First-principles data

CuAl2-type Ta₂Ni was studied in r2SCAN meta-GGA, where its absorption of a small sphere in water (400 to 700 nm) equals 13 μm²/μm³ and its absorption of a small sphere in water (700 to 1350 nm) equals 3.9 μm²/μm³.